crystal, symmetry, case, functional, remark, result
Cd3HgS3Se, No. 38, -, PBEsol+U, -, mh* (harmonic average over directions) 0.150 m₀
AlAsO4, F-43m, -, SCAN, doubtful, mh* (harmonic average over directions) 1.780 m₀
Cs2NaInBr4, No. 10, -, DFT-PBEsol, -, mh* (harmonic average over directions) 0.968 m₀; Voigt–Reuss–Hill shear modulus 6.49 GPa; E_VRH 17.16 GPa; Poisson's ratio νH in the Hill approximation 0.321; aggregate compressional wave velocity VP 2.493 km s⁻¹
AlN, No. 216, under 6 GPa, DFT-HSE06, doubtful, mh* (harmonic average over directions) 0.665 m₀
SrBaNI, No. 164, -, DFT-PBEsol, doubtful, mh* (harmonic average over directions) 3.536 m₀
In3Ga4AlP8, No. 6, +4.5% [100]/[010] shear strain, DFT-r2SCAN, -, mh* (harmonic average over directions) 0.237 m₀; energy relative to the unstrained structure 4.445 meV per atom; shear stress component 1.416 GPa
KTlSn2Br6, No. 146, -, DFT-PBEsol, -, mh* (harmonic average over directions) 0.228 m₀; Voigt–Reuss–Hill shear modulus 4.30 GPa; E_VRH 11.99 GPa; highest phonon frequency at q = 0 for the cell used in the calculation 149.2 cm⁻¹; enthalpy of mixing ΔH_mix from the R3c end members TlSnBr3 and KSnBr3 -0.094 meV per atom; Poisson's ratio νH in the Hill approximation 0.394
C16H14IN3Te2, No. 1, -, rVV10, doubtful, mh* (harmonic average over directions) 2.323 m₀
MgCd2ZnS4, Pm, -, DFT-PBEsol, -, mh* (harmonic average over directions) 0.461 m₀; Voigt–Reuss–Hill shear modulus 20.28 GPa; E_VRH 55.01 GPa; highest phonon frequency at q = 0 for the cell used in the calculation 354.0 cm⁻¹; Poisson's ratio νH in the Hill approximation 0.356; aggregate compressional wave velocity VP 4.730 km s⁻¹